Computed values

* LaRuC2 (Amm2), 99Ru Mössbauer spectrum: DFT (r2SCAN) Ru isomer shift relative to Ru metal -0.12 mm/s, electric quadrupole interaction parameter eQV_zz for ruthenium 1.05 mm/s, principal component of the electric field gradient at the ruthenium site 13.6 ×10²¹ V/m², asymmetry parameter of the electric field gradient at Ru 0.87
* YbCd2 (P63/mmc), neutral Cd vacancy (12-fold site), 36-atom cell, Yb-rich: N12 (remark: doubtful: it includes the strain energy of another functional's geometry) defect formation enthalpy ΔH$_f$ 0.72 eV
* tetragonal Br2 Ce1 Gd1 O2 (P4mm, no. 99): hybrid DFT (HSE06) computed band-gap energy 3.38 eV
* trigonal Mg1 Se6 Zn5 (P3m1, no. 156): DFT-PBEsol average volume per atom 23.0 Å3/atom
* tetragonal Ca1 Co1 N1 (P4$_2$/mmc, no. 131): DFT (r2SCAN) mass per unit volume 4.20 g/cc, decomposition energy (negative if stable) -21 meV atom⁻¹, cohesion energy 4.58 eV per atom
* tetragonal Al1 Ni2 Ti2 (P4$_2$/mnm, no. 136): DFT (r2SCAN) electronic density of states at the Fermi level N(E$_F$) 0.62 per eV per atom
* triclinic Cu1 F7 Ga1 Sc1 (P$\bar{1}$, no. 2): hybrid DFT (HSE06) computed band-gap energy 3.90 eV
* hexagonal Ca2 Cu1 In1 P2 (P$\bar{6}$m2, no. 187), on the lattice of Ca2AuCuP2: DFT-PBEsol frequency of the lowest Γ-point optical mode (negative values denote imaginary frequencies) -148.5 cm-1
* orthorhombic As3 Ga5 Se3 (Pmm2, no. 25): hybrid DFT (HSE06) computed band-gap energy 1.47 eV [observed: Ga2.5As1.5Se1.5 (alloy, sphalerite, F-43m): band gap 1.6 eV (conductivity and Hall vs temperature)]
* FeNi2Al3 (P4/mmm): DFT (r2SCAN) slope of ln(magnetic moment) vs. ln(volume) 4.36, B 156 GPa
* Ta3W (P2/m): DFT (r2SCAN) bulk modulus B$_0$ 227 GPa
* tetragonal Cu1 O1 S1 Y1 (P4/nmm, no. 129): r2SCAN shifted to the HSE06 gap ordinary refractive index at 589 nm 2.65, refractive index for 589 nm light polarised parallel to the c-axis 2.51
* Li3Ni2Al3 (P-62m): DFT (r2SCAN) (remark: the magnetic order is undecided) max. atomic moment 0.07 μB, μ$_{0M}$ 0.01 T, magnitude of the spin polarisation of the Fermi-level density of states 15 %, energy of the lowest non-ferromagnetic order relative to the ferromagnetic state 1 meV per magnetic atom
* hexagonal Hg1 La1 Mg2 P3 (P6$_3$/mmc, no. 194): DFT (r2SCAN) frequency of the lowest Γ-point optical mode (negative values denote imaginary frequencies) 23.10 cm-1
* tetragonal H5 In1 K2 (P4/mmm, no. 123): PBEsol+D3(BJ) average volume per atom 15.9 Å3/atom
* triclinic O11 Sn4 Sr4 (P1, no. 1): DFT (r2SCAN) low-frequency dielectric constant 23.2
* SrAgAs (Immm): rSCAN (remark: doubtful: it includes the strain energy of another functional's geometry) energy relative to the P$\bar{6}$m2 phase 105.7 meV atom⁻¹
* CuGaCr4Se8 (F-43m), at 600 K: DFT (r2SCAN) κ$_{ph}$ 4.8 W m⁻¹ K⁻¹, lattice thermal conductivity without isotope scattering 4.8 W m⁻¹ K⁻¹, lattice thermal conductivity κ$_L$ for 100 nm grains 3.0 W m⁻¹ K⁻¹, thermal diffusivity due to phonons 2.4 mm²/s, constant-volume heat capacity 1.97 MJ/(m³ K), mode-heat-capacity-weighted average anharmonic linewidth as a percentage of frequency 2.0
* cubic germanium telluride (100)/cubic cadmium selenide (110) heterojunction: r2SCAN+rVV10 with HSE06 band edges VBM of GeTe relative to CdSe 1.55 eV, CBM of GeTe relative to CdSe 0.44 eV
* monoclinic Ac1 K2 Np1 S4 (P2/m, no. 10): r2SCAN+rVV10 effective mass of holes in the b direction 1.9 m₀, hole effective mass along [101] 2.8 m₀
* AgCuAl2Te4 (I-42m), interstitial H, in the growth that favours it most: r2SCAN+rVV10 with HSE06 band edges formation energy (charge +1, Fermi level at VBM) 1.36 eV, formation energy (charge -1, Fermi level at VBM) 2.22 eV
* rhombohedral La1 O6 Sr2 Ta1 (R$\bar{3}$, no. 148): r2SCAN-L electron effective mass 0.75 m₀
* trigonal Ac2 S2 Te1 (11$\bar{2}$0) (P$\bar{3}$m1, no. 164), 4.8 Å film: DFT (r2SCAN) surface formation energy 0.61 J/m²
* chalcopyrite MgSiP2 (I-42d): r2SCAN+rVV10 modulus of rigidity 37 GPa, Young's modulus 96 GPa